## SrNiRuAs2 (space group I-4m2)
r²SCAN results
energy above the hull (EAH): 47 meV/atom
cohesive energy Ec: 4.40 eV/atom
DOS(EF): 0.64 per eV per atom
Sommerfeld parameter γ from the bare DOS at EF: 7.50 mJ/(mol K²)
ρ: 6.85 g/cm^3

## 2H-copper indium oxide (CuInO2)
r²SCAN results
heat capacity at constant volume (50 K): 19.6 J/(mol K)
heat capacity at constant volume (100 K): 39.2 J/(mol K)
heat capacity at constant volume (200 K): 66.0 J/(mol K)
heat capacity at constant volume (298 K): 80.0 J/(mol K)
heat capacity at constant volume (600 K): 94.0 J/(mol K)
heat capacity at constant volume (1000 K): 97.6 J/(mol K)